## Cu3PSe2S2(110) [Pmn2_1, No. 31], terminated by Cu over Se, from the bulk band edges
r²SCAN results
E_vac − E_CBM: 4.0 eV

## strontium titanate(011) [Imma, No. 74], terminated by O over Ti, from the bulk band edges
r²SCAN results
E_vac − E_CBM: 5.2 eV
observed: SrTiO3 (Pm-3m): surface electron affinity 3.9 eV

## LiLa2ReO6 [P21/c], (010) surface, ending in O over O, from the bulk band edges
r²SCAN results
E_vac − E_CBM: 3.6 eV

## DyP5(10-2) [P2_1/m, No. 11], terminated by a half-occupied layer of P over DyP2, from the bulk band edges
r²SCAN results
remark: 4f levels left out
E_vac − E_CBM: 5.4 eV

## CuAlF6(11-20) [R-3, No. 148], 7.3 Å thin film
HSE results
E_vac − E_CBM: 9.7 eV

## potassium triniobate(100) [Cmcm, No. 63], terminated by KNb3O8 over KNb3O8, from the bulk band edges
HSE results
E_vac − E_CBM: 3.5 eV

## La2Al4O9 [Pbam], (010) surface, ending in La over 2 O and Al, from the bulk band edges
HSE results
E_vac − E_CBM: -0.5 eV

## gallium tantalate(100) [C2/m, No. 12], terminated by O over Ga, O and O, from the bulk band edges
r²SCAN results
E_vac − E_CBM: 3.2 eV

## In5GaP6(100) [C2, No. 5], 18.5 Å thin film
MS0 results
E_vac − E_CBM: 3.9 eV

## InAl4S7(100) [Pmn2_1, No. 31], terminated by InS over AlS2, from the bulk band edges
HSE results
E_vac − E_CBM: 5.0 eV

## copper hydroxyfluoride(100) [P2_1/c, No. 14], terminated by H over F, from the bulk band edges
r2SCAN+rVV10 results
E_vac − E_CBM: 4.0 eV

## ordered Sr0.75Ca0.25SnO3(010) [Pm, No. 6], terminated by SrCaO2 over O, from the bulk band edges
r²SCAN results
E_vac − E_CBM: 2.0 eV